rock-salt TmN by r2SCAN -> modulus of rigidity 149 GPa, E 354 GPa, Poisson coefficient 0.19, density ρ 11.1 g/cm3, inverse volume compressibility 188 GPa, universal anisotropic index 0.00 [lab value: density 10.84 g/cm³ (cubic, theoretical (fully dense) density)]
InAs1−xPx (x = 0.5625)/InxAl1−xAs (x = 0.6875), (001) orientation, at the in-plane lattice constant of InP by HSE06 with spin–orbit coupling -> CBO (second layer − the first layer) 0.169 eV, VBO (first layer − the second layer) -0.062 eV, calculated energy gap of the first layer 0.896 eV, calculated energy gap of the second layer 1.003 eV
Eu2In (space group Pnma, no. 62), (001) surface plane, terminated by Eu over In by r2SCAN -> local magnetic moment of the topmost Eu atoms 7.01 Bohr magnetons
2H-MoS2, Ga_Mo defect by r2SCAN+rVV10 with HSE06 band edges (remark: further charges may be stable) -> acceptor ionization energy (0/−) 0.33 eV, transition level ε(0/−) measured down from the CBM 1.14 eV
Ba4Nb2TcO12 (space group R3m, no. 160) by r2SCAN -> E_VBM − E_VBM(opposite spin) 1.57 eV, CBM offset between the two spin channels 0.33 eV
Al4C2SeS (space group I-4) by r2SCAN -> electron–LO-phonon coupling constant α_e 0.504, E_b (electron polaron) 35 meV, electron polaron effective mass 0.35 mₑ, hole Fröhlich parameter α_h 0.833, hole polaron binding energy 58 meV
(YxIn1−x)2O3 (x = 0.896) (space group Ia-3, no. 206), configurationally random alloy by HSE06 -> calculated band gap E_g 4.98 eV
Bi2Sn2Se5 (space group P-3m1, no. 164) by r2SCAN with spin–orbit coupling (remark: The undoped crystal's own electrons and holes change the coefficient by 10 μV/K or more up to 10¹⁹ per cm³ at 300 K, up to 10²⁰ at 600 K and up to 10²⁰ at 900 K, and the second set's often at heavier doping and lower temperature too. Those values hang on the gap, and on giving electrons and holes the same relaxation time. r2SCAN usually makes a gap too narrow. HSE06 gives these bands a gap of 0.14 eV) -> 300 K conductivity-to-relaxation-time ratio (undoped) 0.84 ×10¹⁸ per Ω m s, 600 K conductivity-to-relaxation-time ratio (undoped) 3.1 ×10¹⁸ per Ω m s, 900 K conductivity-to-relaxation-time ratio (undoped) 6.3 ×10¹⁸ per Ω m s
Bi2SnS4 (space group Pnma) by r2SCAN+rVV10 -> average electron effective mass 0.28 mₑ
MnNpBr6 (space group R-3) by r2SCAN+U+rVV10 shifted to the HSE06 gap -> calculated absorption threshold measured from the band-gap energy 0.13 eV, direct-transition absorption onset at α = 10 × 10⁴ cm⁻¹ 2.75 eV, direct absorption coefficient at 589 nm 0.00 per μm, ideal solar cell efficiency η (thickness L = 0.5 μm, direct absorption) 11.0 %
Bi2CuO3(SO4) (space group C2/c, no. 15) by r2SCAN+U -> principal component of the electric field gradient at the copper site -17.1 ×10²¹ V/m², asymmetry parameter η of the Cu EFG tensor 0.22, unsigned quadrupole coupling constant (QCC) of Cu 90.9 MHz, highest Cu NQR frequency 45.8 MHz, principal component of the electric field gradient at the sulfur site -0.97 ×10²¹ V/m², asymmetry parameter η of the S EFG tensor 0.93
C7H6N2O2S (space group Pna21, no. 33) by r2SCAN+rVV10 -> NN H–N separation 1.02 Å, NN C–H separation 1.08 Å, NN O–N separation 1.23 Å, NN C–N separation 1.31 Å, smallest carbon–carbon separation d_min 1.38 Å, NN C–S separation 1.67 Å
CoMn5O12 (space group C2/m) by r2SCAN+U+rVV10 -> NN Co–O separation 1.89 Å, NN Mn–O separation 1.90 Å
YAlTeO6 (space group P312) by r2SCAN -> electronic contribution to the dielectric constant from r2SCAN 3.48
(NH4)2MgRuF6 (space group I4/m, no. 87) by HSE06 -> magnetic moment per atom 0.00 μB/atom
NiPd3 (space group I4/mmm, no. 139) by r2SCAN -> magnetic moment per atom 0.48 μB/atom
BaB2O4 (space group Imma, no. 74) by r2SCAN shifted to the HSE06 gap -> direct-transition absorption onset at α = 1 × 10⁴ cm⁻¹ 7.50 eV, calculated absorption threshold measured from the band-gap energy 0.66 eV, direct-transition absorption onset at α = 10 × 10⁴ cm⁻¹ 7.81 eV, direct absorption coefficient at 589 nm 0.00 per μm, ideal solar cell efficiency η (thickness L = 0.5 μm, direct absorption) 0.0 %
MnReB8 (space group P2/m, no. 10), using the MnFeB8 cell parameters by r2SCAN -> density of electronic states g(E) within roughly 0.2 eV on either side of the Fermi level 0.173 states/eV per atom, spin polarization ratio near the Fermi energy -20.12 %, Hill shear modulus 278.4 GPa, Hill-averaged Young's modulus 677.8 GPa, highest spin magnetic moment among all atomic sites 0.609 Bohr magnetons, VRH Poisson's ratio 0.217
YAgSSe (space group P21, no. 4), at 8 gigapascals by PBEsol -> calculated min. direct gap 0.754 eV
NaGa(TeO3)2 (space group Pbca, no. 61) by r2SCAN -> energy separation between the two highest valence bands 0.00 eV
Ce3Ru2In3 (space group C2/m) by r2SCAN -> per-atom electron population of the occupied In(5s) states 1.1, In 5s-band center vs. E_F (occupied states) -5.68 eV, per-atom electron population of the occupied In(5p) states 2.0, In 5p-band center vs. E_F (occupied states) -2.08 eV
BaAgCu2F8 (space group I-4, no. 82) by HSE06 -> calculated band gap E_g 0.00 eV
Co4Ga3Sn (space group R-3m, no. 166) by r2SCAN -> logarithmic volume derivative of the magnetic moment 2.16, inverse volume compressibility 164 GPa
CuAl3As2Se2 (space group P-4m2, no. 115) by r2SCAN -> heat of formation -0.68 eV per atom
B2O3 (space group P212121) by HSE06+D3 -> highest Γ-point phonon frequency without LO–TO splitting (HSE06) 1545 cm^-1, HSE06 intensity of the strongest IR band as a share of the total IR intensity 24 %, maximum IR mode intensity calculated with HSE06 1278 km/mol per formula unit, ΣI_IR/V (all modes, HSE06) 91.69 km/mol per Å³, ν (strongest IR line, HSE06) 1282 cm^-1
La2Au3ZnGa4 (space group P-4m2, no. 115) by r2SCAN -> reflectance at a wavelength of 450 nm 49 %, reflectance at a wavelength of 550 nm 55 %, reflectance at a wavelength of 633 nm 55 %, reflectance at a wavelength of 650 nm 54 %
Hf2Nb3Ga4 (space group P21/c, no. 14) by r2SCAN -> smallest gallium–gallium separation d_min 2.50 Å, NN Nb–Ga separation 2.59 Å, NN Hf–Ga separation 2.74 Å
NaNiUS3 (space group Cmcm, no. 63) by r2SCAN -> magnetisation μ_0M 0.093 T, Fermi-level spin polarization 100 %
Eu3Al2As4 (space group C2/c) by r2SCAN+rVV10 -> per-atom electron population of the occupied As(4p) states 3.9, As 4p-band center vs. E_F (occupied states) -3.24 eV
AgBiF4 (space group I41/amd, no. 141), (101) surface plane, terminated by a half-occupied layer of F over Ag, from the bulk band edges by r2SCAN -> surface EA 3.06 eV
InWO4F (space group C2/m, no. 12) by r2SCAN -> density ρ 5.27 g/cm3
corundum-type Mg4Ta2O9 (space group P-3c1) by r2SCAN -> temperature derivative of the valence band maximum energy at room temperature without thermal expansion 0.52 meV/K, shift of the valence band top due to zero-point vibrations in a fixed cell 396 meV, phonon-induced shift of the valence band top at room temperature in a fixed cell 474 meV